* hexagonal K₆AsBi in P-6m2, #187, +1% biaxial strain parallel to (10-10): TPSS (remark: doubtful: the gap is so narrow that the bands may be crossed or inverted) calculated lowest direct bandgap 0.160 eV
* tetragonal ordered Cd₀.₅Zn₀.₅F₂ in I4₁/a, #88: r2SCAN formation enthalpy -2.52 eV atom⁻¹
* monoclinic C₃H₁₀NO₃P in P2₁, #4: r2SCAN+rVV10 Bader volume averaged over C sites 9.0 Å³, Bader volume averaged over H sites 4.9 Å³, Bader volume averaged over P sites 3.5 Å³, Bader volume averaged over O sites 17.7 Å³, Bader volume averaged over N sites 13.1 Å³
* triclinic InRh₁₂Sb₁₀Se₁₃ in P1, #1: r2SCAN+rVV10 incompressibility 127 GPa
* Sr5LaIn6 in Cmmm: r2SCAN imaginary part of the dielectric constant due to interband transitions at 0.5 eV 53, imaginary part of the dielectric constant due to interband transitions at 0.75 eV 25, imaginary part of the dielectric constant due to interband transitions at 1 eV 18, imaginary part of the dielectric constant due to interband transitions at 1.25 eV 18, imaginary part of the dielectric constant due to interband transitions at 1.5 eV 21, imaginary part of the dielectric constant due to interband transitions at 2 eV 17
* orthorhombic YMg₆Al in Amm2, #38: r2SCAN Y 4d contribution to N(EF) in states per eV per Y atom 1.39, Al 3p contribution to N(EF) in states per eV per Al atom 0.55
* YScO2Se in P21/m: r2SCAN principal EFG component Vzz at the Y site 4.37 ×10²¹ V/m², Y-site field-gradient asymmetry parameter 0.53, principal EFG component Vzz at the Sc site 4.28 ×10²¹ V/m², Sc-site field-gradient asymmetry parameter 0.53, Sc quadrupolar coupling magnitude 22.7 MHz, Sc NQR frequency ν_NQR (highest line) 4.73 MHz
* tetragonal PbGeAs₂ in P-4m2, #115: HSE06 density of states N(E) averaged over approximately EF ± 0.2 eV 0.299 states/eV per atom, mean carrier speed at the Fermi energy 7.135 10⁵ m/s